{"compound": "tetragonal Y2CdGe2", "space_group": "P4/mbm", "system": "neutral yttrium monovacancy (VY), Y-rich regime", "method": "DFT-r2SCAN", "E_f [eV]": 3.48}
{"compound": "2H-molybdenum(IV) sulfide", "space_group": "P63/mmc", "system": "neutral molybdenum monovacancy (VMo), Mo-rich regime", "method": "r²SCAN+rVV10", "E_f [eV]": 7.33}
{"compound": "HfPd2In", "space_group": "P4/mmm", "system": "neutral Pd vacancy, 32-atom cell, from the pure elements", "method": "DFT-HSE06", "remark": "doubtful: it includes the strain energy of another functional's geometry", "E_f [eV]": 2.11}
{"compound": "rock-salt KCl", "space_group": "Fm-3m", "system": "neutral Cl vacancy, 32-atom cell, K-rich", "method": "DFT (LDA)", "E_f [eV]": 0.56}